Calculated properties

r2SCAN+rVV10 with HSE06 band edges run on SbAsO4 (P21/m), Si on As's site, in the growth that favours it most (remark: further charges may be stable) finished: formation energy with Fermi level in mid gap = 0.28 eV
r2SCAN with HSE06 band edges run on rhombohedral BiAlO3, oxygen vacancy, defect formation energy minimized over growth conditions finished: formation energy with Fermi level in mid gap = 1.30 eV
r2SCAN with HSE06 band edges run on SrZr4(AsO4)6 (R-3), Si on As's site, in the growth that favours it most (remark: further charges may be stable) finished: formation energy with Fermi level in mid gap = 0.68 eV
r2SCAN with HSE06 band edges run on Lu5GaS9 (P-1), Lu on Ga's site, in the growth that favours it most finished: formation energy with Fermi level in mid gap = 0.95 eV
r2SCAN with HSE06 band edges run on ZnInGaO4 (R3m), La on In's site, in the growth that favours it most finished: formation energy with Fermi level in mid gap = 1.24 eV
r2SCAN with HSE06 band edges run on Cu3P4S3Br3 (Pnma), oxygen incorporated on the bromine sublattice, position 8d, fractional coordinates 0.2, 0.05, 0.84, host decomposition products as chemical reservoirs finished: formation energy with Fermi level in mid gap = 2.90 eV
r2SCAN+rVV10 with HSE06 band edges run on Hg4BeSe5 (I-4), Se on Hg's site, in the growth that favours it most (remark: further charges may be stable) finished: formation energy with Fermi level in mid gap = 1.20 eV
r2SCAN with HSE06 band edges run on CsNO2 (P3121), interstitial hydrogen atom, atomic chemical potentials pinned by the products of host decomposition finished: formation energy with Fermi level in mid gap = 2.16 eV
r2SCAN with HSE06 band edges run on fischesserite (Ag3AuSe2), samarium incorporated on the silver sublattice, defect formation energy minimized over growth conditions (remark: further charges may be stable) finished: formation energy with Fermi level in mid gap = 1.21 eV
r2SCAN with HSE06 band edges run on Na2BeB2O5 (C2/c), silicon incorporated on the boron sublattice, defect formation energy minimized over growth conditions finished: formation energy with Fermi level in mid gap = 0.82 eV
r2SCAN+rVV10 with HSE06 band edges run on CsCdAsSe3 (P21/c), cadmium on the cesium site, defect formation energy minimized over growth conditions finished: formation energy with Fermi level in mid gap = 1.97 eV
r2SCAN+rVV10 with HSE06 band edges run on TeSe2 (R-3m), tin incorporated on the tellurium sublattice, defect formation energy minimized over growth conditions (remark: further charges may be stable) finished: formation energy with Fermi level in mid gap = 0.01 eV
r2SCAN with HSE06 band edges run on magnesium zinc oxide (MgZnO2) (P3m1), aluminum incorporated on the zinc sublattice, defect formation energy minimized over growth conditions (remark: further charges may be stable) finished: formation energy with Fermi level in mid gap = -0.83 eV
r2SCAN+rVV10 with HSE06 band edges run on MoSeS (P-3m1), selenium on the molybdenum site, defect formation energy minimized over growth conditions (remark: further charges may be stable) finished: formation energy with Fermi level in mid gap = 3.47 eV
r2SCAN+rVV10 with HSE06 band edges run on indium aluminum antimonide (In3AlSb4) (P-43m), antimony on the indium site, defect formation energy minimized over growth conditions (remark: further charges may be stable) finished: formation energy with Fermi level in mid gap = 1.29 eV
r2SCAN with HSE06 band edges run on terbium copper antimonide (Tb3Cu3Sb4) (I-43d), magnesium incorporated on the copper sublattice, defect formation energy minimized over growth conditions (remark: further charges may be stable) finished: formation energy with Fermi level in mid gap = 2.01 eV
r2SCAN+rVV10 with HSE06 band edges run on rubidium magnesium arsenide (Rb2Mg5As4) (Cmcm), lithium incorporated on the magnesium sublattice, 4c site at fractional coordinates (0, 0.01, 0.25), growth optimized for forming this defect (remark: further charges may be stable) finished: formation energy with Fermi level in mid gap = 0.27 eV
r2SCAN with HSE06 band edges run on AcSF (P4/nmm), fluorine on the sulfur site, defect formation energy minimized over growth conditions finished: formation energy with Fermi level in mid gap = -0.93 eV
r2SCAN with HSE06 band edges run on intermetallic Ta2RuPtSn2 (I-42d), gallium incorporated on the tin sublattice, defect formation energy minimized over growth conditions finished: formation energy with Fermi level in mid gap = 0.67 eV
r2SCAN+rVV10 with HSE06 band edges run on Ag2SnTe2Se (Cmc21), silver vacancy, defect formation energy minimized over growth conditions finished: formation energy with Fermi level in mid gap = 0.30 eV
r2SCAN with HSE06 band edges run on monoclinic Li3BN2, silicon incorporated on the nitrogen sublattice, Wyckoff position 4e (0.49, 0.2, 0.13), at the chemical potential limit most favorable to the defect (remark: further charges may be stable) finished: formation energy with Fermi level in mid gap = 3.42 eV
r2SCAN with HSE06 band edges run on Cu3Ta7O19 (P63/m), O vacancy, site 4e at 0 0 0.16, in the growth that favours it most (remark: further charges may be stable) finished: formation energy with Fermi level in mid gap = 2.34 eV
r2SCAN with HSE06 band edges run on AgAlSeS (Cc), Mg on Al's site, in the growth that favours it most finished: formation energy with Fermi level in mid gap = 0.29 eV
r2SCAN with HSE06 band edges run on defect chalcopyrite ZnAl2Se4, fluorine incorporated on the selenium sublattice, defect formation energy minimized over growth conditions (remark: further charges may be stable) finished: formation energy with Fermi level in mid gap = 1.25 eV